Q: What does r2SCAN+rVV10 give for K2CuSbSe4 in C2?
A: The unit cell volume (16 atoms) is 465.1 Å³.

Task: estimate the r2SCAN meta-GGA result for Al3V3N8 in P-6.
Answer: cell volume V (14 atoms) 173.8 Å³ and volume per atom 12.41 Å³

Q: What does PBE+U give for Sm2NiPtO6 in P2_1/c?
A: The volume of the unit cell (20 atoms) is 243.6 Å³.

Q: What does r2SCAN meta-GGA give for Rb3BO3 in R-3c?
A: The cell volume V (hexagonal axes) is 1702 Å³ and the number of formula units Z is 12.